Simulation summary

r2SCAN with HSE06 band edges gives S on P's site in Ag2P3 (space group C2/m) (site 8j at 0.17 0.38 0.68, in the growth that favours it most) a formation energy at the VBM for charge state +1 of 0.42 eV, a formation energy at the VBM for charge state 0 of 1.32 eV and a formation energy at the VBM for charge state -1 of 2.25 eV. r2SCAN with HSE06 band edges predicts that Eu at the Sc position in orthorhombic perovskite ScAlO<sub>3</sub> (in the growth regime where the defect forms most readily) has a formation energy at the VBM for charge state -1 of 5.01 eV. r2SCAN with HSE06 band edges predicts that the O_i defect in SrAs2O6 (space group No. 162) (at the defect's most favorable μ limit) has a formation energy at the VBM for charge state +2 of 0.12 eV, a formation energy at the VBM for charge state +1 of 1.19 eV, a formation energy at the VBM for charge state 0 of 2.92 eV and a formation energy at the VBM for charge state -2 of 11.64 eV. r2SCAN with HSE06 band edges predicts that the N_O defect in brannerite-type V2MgO6 (most favourable growth environment for this defect, position 4i, (x, y, z) = (0.31, 0, 0.44)) has a formation energy at the VBM for charge state +3 of -1.14 eV, a formation energy at the VBM for charge state +2 of 0.53 eV, a formation energy at the VBM for charge state 0 of 4.46 eV and a formation energy at the VBM for charge state -1 of 6.37 eV. r2SCAN with HSE06 band edges predicts that the H_i defect in In2Cu2Se3S (space group No. 5) (at the defect's most favorable μ limit) has a formation energy at the VBM for charge state +1 of 0.95 eV, a formation energy at the VBM for charge state 0 of 1.83 eV and a formation energy at the VBM for charge state -1 of 2.89 eV. r2SCAN+rVV10 with HSE06 band edges gives the In_Cd defect in CdMgTeSe (space group No. 160) (at the defect's most favorable μ limit) a formation energy at the VBM for charge state +1 of -0.81 eV and a formation energy at the VBM for charge state -1 of 2.56 eV. r2SCAN with HSE06 band edges predicts that N on S's site in CaCu2S2 (space group P-3m1) (in the growth that favours it most) has a formation energy at the VBM for charge state 0 of 3.77 eV and a formation energy at the VBM for charge state -1 of 3.83 eV. r2SCAN+rVV10 with HSE06 band edges predicts that Ba on Au's site in Au3NbTe4 (space group P-43m) (in the growth that favours it most) (remark: further charges may be stable) has a formation energy at the VBM for charge state +1 of 1.77 eV and a formation energy at the VBM for charge state 0 of 2.73 eV. r2SCAN with HSE06 band edges gives the F_O defect in CaGeO3 (space group No. 2) (most favourable growth environment for this defect, position 2i, (x, y, z) = (0.36, 0.88, 0.62)) a formation energy at the VBM for charge state +1 of -2.18 eV, a formation energy at the VBM for charge state 0 of 2.01 eV and a formation energy at the VBM for charge state -1 of 5.25 eV. r2SCAN+rVV10 with HSE06 band edges predicts that the Al_i defect in wurtzite AlSb (at the defect's most favorable μ limit) has a formation energy at the VBM for charge state +3 of 2.19 eV, a formation energy at the VBM for charge state +2 of 1.55 eV, a formation energy at the VBM for charge state +1 of 1.31 eV and a formation energy at the VBM for charge state 0 of 2.79 eV. r2SCAN+rVV10 with HSE06 band edges predicts that the Se_i defect in cadmium selenide (CdSe) (space group No. 186) (at the defect's most favorable μ limit) has a formation energy at the VBM for charge state +2 of 1.02 eV, a formation energy at the VBM for charge state +1 of 1.23 eV, a formation energy at the VBM for charge state 0 of 1.58 eV, a formation energy at the VBM for charge state -1 of 3.78 eV and a formation energy at the VBM for charge state -2 of 5.30 eV. r2SCAN with HSE06 band edges gives the O_N defect in WSrON2 (space group No. 1) (Wyckoff position 1a at (0.51, 1.01, 0.51), chemical potentials set by the host's decomposition phases) a formation energy at the VBM for charge state +1 of -1.03 eV and a formation energy at the VBM for charge state 0 of 0.37 eV. r2SCAN with HSE06 band edges gives Pb on Bi's site in Bi2O3 (space group P21/c) (site 4e at 0.21 0.59 0.07, in the growth that favours it most) (remark: further charges may be stable) a formation energy at the VBM for charge state +1 of 0.52 eV, a formation energy at the VBM for charge state 0 of 1.21 eV and a formation energy at the VBM for charge state -1 of 1.77 eV. r2SCAN with HSE06 band edges gives the V_Cu defect in NbCu3Se2S2 (space group No. 35) (2a site at x = 0, y = 0, z = 0, growth conditions giving the lowest defect formation energy) a formation energy at the VBM for charge state 0 of 1.10 eV and a formation energy at the VBM for charge state -1 of 1.31 eV. r2SCAN with HSE06 band edges predicts that substitutional vanadium on the tantalum site in wolframite-type TaGaO4 (at the defect's most favorable μ limit) (remark: further charges may be stable) has a formation energy at the VBM for charge state -2 of 7.62 eV and a formation energy at the VBM for charge state -3 of 12.69 eV. r2SCAN with HSE06 band edges predicts that Li on Ca's site in CaSc2TiO6 (space group R3) (in the growth that favours it most) has a formation energy at the VBM for charge state +1 of 0.42 eV, a formation energy at the VBM for charge state 0 of 1.22 eV and a formation energy at the VBM for charge state -1 of 2.24 eV.